cubic Cs3KAg2Si3Te9 (space group P2_13), temperature: 300 / Boltzmann equation in PET-MAD, on a structure that the potential relaxed and DFT didn't / average phonon linewidth-to-frequency ratio at 300 K from the Boltzmann transport equation with a machine-learned interatomic potential 13.64 %